DFT results

Compound & Symmetry & Theory & Result \\
\hline
InAl$_{2}$N$_{3}$ (indium aluminum nitride) & Cmc2$_{1}$ & PBE & volume of the conventional unit cell 291.8 Å³; number of formula units Z 4; volume per atom 12.16 Å³ \\
SrCuPtGe$_{2}$ (strontium copper platinum germanide) & I-4m2 & r²SCAN+SOC & conventional cell volume (10 atoms) 192.6 Å³; volume per atom 19.26 Å³ \\